Simulation summary

AlTi3CN MAX phase [P-3m1, trigonal], neutral N vacancy, 48-atom cell, from the pure elements by PET-OMat-S (machine-learned potential) → defect formation energy 3.58 eV
Pd2Ni4Mg3Sb3 [Imm2, orthorhombic] by PBEsol → longitudinal speed of sound in a polycrystal 4.512 km/s, transverse speed of sound in a polycrystal 2.046 km/s, elastic Debye temperature 277.6 K
Co2LiIO6 [R3, rhombohedral], +0.75% biaxial strain in the (10-10) plane by HSE06 → lattice constant c 12.94 Å, density 5.872 g/cm³, mean distance to the nearest neighbour 1.937 Å, shortest distance from Li to its first shell of neighbours 2.153 Å, longest distance from Li to its first shell of neighbours 2.209 Å, strain normal to the (10-10) plane -0.556 %
L10 ZnNi by r2SCAN → vibrational free energy (50 K) 34 meV/atom, vibrational free energy (100 K) 31 meV/atom, vibrational free energy (200 K) 15 meV/atom, vibrational free energy (298 K) -11 meV/atom, vibrational free energy (600 K) -135 meV/atom, vibrational free energy (1000 K) -359 meV/atom
PF3 (phosphorus trifluoride) [P63, hexagonal], at 3 GPa by HSE06+D3(BJ) → calculated band gap 7.43 eV
(110) Au2Cu3 surface [I4/mmm, tetragonal] by r2SCAN+rVV10 → surface energy 1.51 J/m2; vs experiment: Cu0.6Au0.4 (alloy): mean surface energy 0.93 J/m² (1123 K)
Mg(HSeO3)2 (magnesium hydrogen selenite) [P21/c, monoclinic] by r2SCAN → volume 12.1 Å³/atom
tantalum diarsenide (20-1)/cubic cadmium sulfide (110) interface by r2SCAN+rVV10 → shortest distance across 2.32 Å, interface dipole 0.262 eV
Ca(SH)2 (calcium hydrosulfide) [P-3m1, trigonal] by r2SCAN → bulk modulus 17 GPa
Sn2SrP2 [R-3m, rhombohedral] by HSE06 → calculated band gap 0.06 eV
Fe3Mn4Sc2C3 [C2/c, monoclinic] by r2SCAN → largest spin moment within a sphere 2.93 μB, best other order less best altermagnet -59 meV per magnetic atom
Zn2PbO4 [Cmmm] by r2SCAN-L → volume 12.8 Å³/atom
V3MnRu4 [Pmmm] by r2SCAN (remark: metallic, and in good metals electrons carry most of the heat) → bulk over shear modulus 2.37, longitudinal sound speed 6.39 km/s, transverse sound speed 3.32 km/s, mean sound speed 3.72 km/s, Debye temperature 465 K, minimum lattice thermal conductivity 1.3 W/(m K)
AuK3S2 [R-3c, rhombohedral] by r2SCAN+D3(BJ)-ATM → mean electronic relative permittivity 3.323, long-wavelength refractive index (mean over directions) 1.823, birefringence (extraordinary less ordinary index) 0.316
Ga2SiS [I-42d, tetragonal] by vdW-DF2 → energy of formation -0.37 eV/atom
Ga3Zn4La2Ge [P-4m2, tetragonal] by r2SCAN → bulk modulus 79 GPa
SnY2Se4 [Cmcm, orthorhombic] by r2SCAN+rVV10 → hole mass (along b) 0.47 m_e, hole mass (along a) 0.55 m_e, hole mass (along c) 1.8 m_e
Cu3NaTe2 [R-3m, rhombohedral] by r2SCAN → volume 20.6 Å³/atom
K2SeO4 (potassium selenate) [Fddd, orthorhombic] by r2SCAN with spin–orbit coupling → valence spin splitting 0.00 meV, valence spin splitting coefficient α 0.00 eV Å, conduction spin splitting 0.00 meV, conduction spin splitting coefficient α 0.00 eV Å
AlCr2Ti2C3 MAX phase by r2SCAN → band centre from the Fermi level (filled shells, C 2p) -3.74 eV
Ni2RuW [I4/mmm, tetragonal] by SOGGA → volume 12.3 Å³/atom
AuAgZr [P-6m2, hexagonal] by r2SCAN → states at the Fermi level 0.64 per eV per atom
Mo3P (trimolybdenum phosphide) [I-42m, tetragonal], (101) slab, outermost layer half a plane of P, subsurface Mo by r2SCAN → surface energy 2.52 J/m2
Co7Fe [Fmmm, orthorhombic] by r2SCAN (remark: metallic, and in good metals electrons carry most of the heat) → bulk over shear modulus 2.25, longitudinal sound speed 6.10 km/s, transverse sound speed 3.22 km/s, mean sound speed 3.60 km/s, Debye temperature 482 K, minimum lattice thermal conductivity 1.4 W/(m K)